Compound & Symmetry & Theory & Result \\
\hline
Co₅GaY₅ & Cmcm, no. 63 & DFT (r2SCAN) & bulk modulus B 78 GPa \\
AuCl₄Rb₅ & I4/mmm, no. 139 & r²SCAN+rVV10 & ratio of bulk to shear moduli (K/G) 2.16; longitudinal speed of sound 2.81 km s⁻¹; transverse sound velocity 1.50 km s⁻¹; Debye velocity 1.68 km s⁻¹; θD 151 K; minimum lattice contribution to the thermal conductivity 0.30 W/(m K) \\